Calculated properties

Cs2Ag2ZrSe4 in C222 by HSEsol -> unit cell volume 557.8 Å³, number of atoms in the cell 18
Mo₂W₂NbTa₂ in Amm2 by HSE06 hybrid DFT -> cell volume (28 atoms) 461.5 Å³
Al₄PtSi in P4/mmm by HSE06 hybrid DFT -> unit cell volume (6 atoms) 104.3 Å³, volume per atom 17.39 Å³
LuMn6Sn6 in P6/mmm by r2SCAN meta-GGA -> unit cell volume 247.4 Å³, number of atoms in the cell 13
Al₂InSc₃N₆ in P3̄m1 by DFT (PBEsol) -> unit-cell volume (Z = 1) 125.4 Å³
ZrTaNbGa9 in Cm by DFT (PBE) -> volume of the conventional unit cell (Z = 2) 399.9 Å³
MoCo5 in Cmmm by DFT (PBEsol) -> unit-cell volume (12 atoms) 130.2 Å³
MoLaO₃ in Pnma by r2SCAN meta-GGA -> unit cell volume 264.2 Å³, number of atoms in the cell 20, volume per atom 13.21 Å³
half-Heusler SnPtSc by r2SCAN meta-GGA -> cell volume V (Z = 4) 260.4 Å³
LaCuAlSi2 in I4mm by DFT (PBEsol) -> unit cell volume (10 atoms) 179.3 Å³
VCuF₆ in R3̄ by WC -> cell volume (hexagonal axes, 24 atoms) 291.7 Å³, volume per atom 12.15 Å³
Mg₂CaS₃ in C2/m by PET-OMat-S (machine-learned potential) -> cell volume (24 atoms) 471.4 Å³